DFT results

Formula	Space group	Method	Result
Bi<sub>3</sub>AuCu	No. 11	GGA-PBEsol	unit-cell volume (10 atoms) 246.7 Å³
Sn<sub>2</sub>Al<sub>2</sub>Au<sub>7</sub>	No. 2	r2SCAN meta-GGA	volume of the unit cell 214.6 Å³; number of atoms in the cell 11
In3Al2P5	R3m	r2SCAN meta-GGA	unit cell volume (hexagonal axes) 707.1 Å³; number of atoms in the cell 30; volume per atom 23.57 Å³
SiO2	R32	GGA-PBEsol	unit-cell volume (hexagonal axes, 27 atoms) 435.7 Å³; volume per atom 16.14 Å³
Ni<sub>3</sub>N	No. 65	r2SCAN meta-GGA	unit cell volume (16 atoms) 157.0 Å³; volume per atom 9.810 Å³
TaVO5	Pm	GGA-PBE	cell volume V (Z = 1) 90.16 Å³
RhIn<sub>2</sub>Ni<sub>4</sub>SbO<sub>12</sub>	No. 146	r2SCAN+U	unit cell volume (hexagonal axes) 652.8 Å³; number of formula units Z 3; volume per atom 10.88 Å³
ZnIr<sub>2</sub>Fe	No. 123	r2SCAN meta-GGA	unit cell volume 54.04 Å³; number of formula units Z 1